DFT results

formula & symmetry & case & method & remark & result \\
\hline
Na2BeGeP2 & P3m1 & - & AK13 & - & harmonic average of the effective mass of holes over crystal directions 1.403 m0; median energy of optical transitions 5.265 eV \\
strontium orthoplumbate & I4/mmm & - & vdW-DF-C09 & - & harmonic average of the effective mass of holes over crystal directions 1.454 m0; G_H 54.20 GPa; VRH Young's modulus 138.0 GPa; elastic constant C11 194.4 GPa; elastic constant C12 32.21 GPa \\
C16H4Cl4N4 & P-1 & at 1.5 GPa & rVV10 & doubtful & harmonic average of the effective mass of holes over crystal directions 1.435 m0 \\
KCu2PO4 & I-42m & - & PBEsol & - & harmonic average of the effective mass of holes over crystal directions 1.695 m0 \\
lanthanum thallium sulfide (LaTlS2) & R-3m & on the lattice of LaTlSe2 & WC & - & harmonic average of the effective mass of holes over crystal directions 0.505 m0 \\
InAl3GaP3As2 & Cm & - & r2SCAN & - & harmonic average of the effective mass of holes over crystal directions 0.298 m0; ΔH_mix relative to InAl4P3As2 (Imm2) and InGa4P3As2 (Imm2) 4.884 meV/atom \\
Al4N3P & Cm & - & AM05 & - & harmonic average of the effective mass of holes over crystal directions 0.389 m0 \\
potassium hydrogen selenite & P-1 & - & PBEsol & doubtful & harmonic average of the effective mass of holes over crystal directions 2.846 m0 \\
r-BN & R3m & +4.5% shear strain between [1-100] and [11-20] & vdW-DF-C09 & doubtful & harmonic average of the effective mass of holes over crystal directions 0.913 m0 \\
rubidium thallium scandium sulfide (RbTlSc2S4) & P-6m2 & - & r2SCAN & - & harmonic average of the effective mass of holes over crystal directions 0.832 m0 \\
silver gold aluminum sulfide (AgAuAl2S4) & P3m1 & 1 + 1 superlattice & r2SCAN & doubtful & harmonic average of the effective mass of holes over crystal directions 0.807 m0 \\
MgCdZn2Te3S & Cm & - & r2SCAN & - & harmonic average of the effective mass of holes over crystal directions 0.319 m0; maximum phonon frequency at Γ (simulation cell) 312.5 cm⁻¹; ΔH_mix relative to MgCdZn2S4 (P-42m) and MgCdZn2Te4 (P-42m) 36.01 meV/atom \\
Al3AsSb2 & P6_3mc & - & r2SCAN & - & harmonic average of the effective mass of holes over crystal directions 0.258 m0 \\
Mg2AsN3 & Cmc2_1 & - & LDA & - & harmonic average of the effective mass of holes over crystal directions 1.259 m0 \\
AuS2Cl & C2221 & - & r²SCAN+D3(BJ) & - & harmonic average of the effective mass of holes over crystal directions 0.777 m0 \\
CdTiTeO6 & P312 & - & HSEsol & doubtful & harmonic average of the effective mass of holes over crystal directions 1.745 m0 \\
Cu2TeI6 & R-3 & - & optB88-vdW & doubtful & harmonic average of the effective mass of holes over crystal directions 0.598 m0 \\
rubidium magnesium cadmium fluoride (Rb2MgCdF6) & Fm-3m & +2% biaxial strain in the (001) plane & HSE06 & doubtful: two programs disagree under PBEsol & harmonic average of the effective mass of holes over crystal directions 7.661 m0 \\
Cd2Zn3SSe4 & R3m & - & AM05 & - & harmonic average of the effective mass of holes over crystal directions 0.278 m0 \\
C8H26Al2N4 & P-1 & - & rVV10 & doubtful: the cell isn't fully relaxed & harmonic average of the effective mass of holes over crystal directions 3.155 m0 \\
Li3SbSe2S2 & Fmm2 & - & LDA & doubtful & harmonic average of the effective mass of holes over crystal directions 0.631 m0 \\
C16H11BrO & P2_1/c & at 1.5 GPa & LDA & - & harmonic average of the effective mass of holes over crystal directions 3.371 m0 \\
SrCaBiSbO6 & R3 & - & LDA & doubtful & harmonic average of the effective mass of holes over crystal directions 1.458 m0 \\
cesium bismuth sulfide (CsBiS2) & R3m & on the lattice of RbBiS2 & WC & - & harmonic average of the effective mass of holes over crystal directions 1.114 m0 \\
Cd3PBr2Cl & Pm & - & r2SCAN & - & harmonic average of the effective mass of holes over crystal directions 0.372 m0; G_H 6.25 GPa; VRH Young's modulus 16.65 GPa; polycrystalline Poisson's ratio ν (Hill average) 0.333; longitudinal acoustic velocity (polycrystalline average) 2.478 km s⁻¹ \\
digallium pentatelluride & I4/m & +3% uniaxial strain along [100], other dimensions held & mBJ & doubtful & harmonic average of the effective mass of holes over crystal directions 0.515 m0 \\
Al2SiO5 & Pnnm & +5.4% shear strain between [100] and [001] & r2SCAN & - & harmonic average of the effective mass of holes over crystal directions 3.338 m0; E(ε) − E(0) 8.240 meV/atom; shear stress 4.587 GPa \\
carbon dioxide & Pbcn & at 4.5 GPa & LDA & - & harmonic average of the effective mass of holes over crystal directions 1.966 m0 \\
TlHSe & P-1 & - & rVV10 & - & harmonic average of the effective mass of holes over crystal directions 1.722 m0; G_H 7.16 GPa; VRH Young's modulus 17.75 GPa; polycrystalline Poisson's ratio ν (Hill average) 0.240 \\
C2H6Zn & P21/c & at 1 GPa & HSE06+D3 & doubtful & harmonic average of the effective mass of holes over crystal directions 2.210 m0 \\
MgZnGeO4 & Imma & - & r2SCAN & doubtful & harmonic average of the effective mass of holes over crystal directions 1.394 m0 \\
Mg2Cd4S2TeSe3 & C2 & - & r2SCAN & doubtful & harmonic average of the effective mass of holes over crystal directions 0.490 m0 \\